Calculated properties

N4ZnZr8 (I4/m), molybdenum dissolved at low concentration | DFT (PBEsol) | Zn-site substitutional solution enthalpy of Mo 0.48 eV | solution energy of Mo on the Zn site at saturation 0.58 eV | misfit volume of substitutional molybdenum on the zinc sublattice -3.2 Å³